DFT results

When Ca2AuBi [P4/mmm] is calculated with r²SCAN+rVV10, the ΔEf is -0.8 eV/atom.
When Ba2MoO5 [P212121] is calculated with DFT (r2SCAN), the high-frequency relative permittivity is 4.31, the lowest optical phonon frequency ω_opt(Γ) is 39 1/cm, the wavenumber of the highest vibrational mode at the Brillouin zone center with TO–LO splitting is 830 1/cm and the mean infrared-active phonon frequency is 126 1/cm.
We ran DFT (r2SCAN) on LaSi2 on BP(001) and found that its interfacial energy γ is 0.19 J m⁻².
We ran DFT (r2SCAN) on Yb2FeAl3 [R-3m] and found that its magnitude of the Fe spin magnetic moment with spin-orbit coupling is 2.85 Bohr magnetons and its total spin mag. moment incl. SO coupling is 2.63 μB per formula unit.
We ran DFT (r2SCAN) on TiNiAu [I4mm] and found that its ΔEf is -0.5 eV/atom.
We ran DFT (r2SCAN) on SrIrPdAl₂ intermetallic [P4/nmm] and found that its bulk modulus is 104 GPa.
We ran r²SCAN+rVV10 on the (001) facet of Ba₂CaIn₂P₄ (barium calcium indium phosphide) [C2/m] (top layer Ba, then P) (remark: The ionisation energy lies outside the usual range, so it may be wrong) and found that its E_surf is 0.8 J m⁻².
We ran hybrid DFT (HSE06) on CsFH₂Sr [P4/mmm] (at a pressure of 0.5 GPa) and found that its lowest zone-center optical phonon frequency (negative if imaginary) is 44.65 1/cm.
When BaMnSi2S6 [C2/c] is calculated with DFT (r2SCAN), the mean Bader charge on barium atoms is 1.53 e, the mean Bader charge on manganese atoms is 1.31 e, the mean Bader charge on silicon atoms is 2.66 e and the mean Bader charge on sulfur atoms is -1.36 e.
We ran HSE06 + spin-orbit coupling on conduction electrons in MgMo₂O₇ (magnesium molybdenum oxide) [P2₁] (remark: The electrons are so heavy that they may hop rather than move in bands, which the calculation assumes) and found that its peak thermoelectric power factor per relaxation time at 300 K is 4.6 ×10¹⁰ W/(m K² s), its peak thermoelectric power factor per relaxation time at 600 K is 4.7 ×10¹⁰ W/(m K² s) and its peak thermoelectric power factor per relaxation time at 900 K is 4.5 ×10¹⁰ W/(m K² s).
When TiRuPtAl [I-4m2] is calculated with DFT (r2SCAN), the shortest Ru–Al bond length is 2.66 angstrom, the shortest Ti–Pt bond length is 2.66 angstrom and the shortest Ti–Ru bond length is 2.66 angstrom.
We ran DFT (r2SCAN) on the random-alloy phase of Ti₁.₅Cr₀.₅GeC [P6₃/mmc] and found that its enthalpy of mixing is 19.5 meV/atom, its alloy interaction parameter is 0.208 eV per shared site, its volumetric mass density is 5.87 g/cm^3 and its (V − V_Vegard)/V_Vegard is -0.4 %.